Computed values

Ti₂ZrMo₂ in #166 was studied in r2SCAN, where its ρ0λ along c equals 7.958 10⁻¹⁶ Ω m².